Computed values

compound, symmetry, case, theory, remark, result, experimental value
AuBiCs2, No. 63, "neutral vacant Bi site (VBi), 32-atom supercell", DFT-r2SCAN, -, calculated widest gap near the Fermi level 0.840 eV; calculated gap between filled and empty levels 0.000 eV, -
ordered Sn0.5Ge0.5O2, No. 12, "neutral Ge self-interstitial (Ge_i), 36-atom supercell", DFT-HSE06, -, calculated widest gap near the Fermi level 2.814 eV; calculated gap between filled and empty levels 2.814 eV, -
Tl3FeCl5, Fmmm, "neutral Tl vacancy (14-fold site), 36-atom cell", HSE12s, doubtful, calculated widest gap near the Fermi level 3.321 eV, -
ZrNbO4, C2/m, "neutral Zr vacancy, 36-atom cell", HSEsol+SOC, -, calculated widest gap near the Fermi level 3.149 eV; calculated gap between filled and empty levels 1.518 eV, -
ordered Sr0.75Ca0.25O, No. 221, "P at the O position (PO) (next to 2 Ca and 4 Sr), 1 out of 16", r2SCAN50, doubtful, calculated widest gap near the Fermi level 4.109 eV, -
InK3P2, No. 15, "As at the P position (AsP), 1 out of 8", DFT-r2SCAN, -, calculated widest gap near the Fermi level 1.189 eV; calculated gap between filled and empty levels 1.189 eV, -
Rb2AgCl7, C2/m, -, DFT-PBEsol, -, calculated widest gap near the Fermi level 1.388 eV; calculated gap between filled and empty levels 0.651 eV, -
SrHfO3, Cmcm, "Ru substituting for Sr (4-fold site), 1 in 8", DFT-HSE06, doubtful, calculated widest gap near the Fermi level 2.800 eV, "undoped SrHfO3 (cubic perovskite, Pm-3m): band gap 6.1 eV"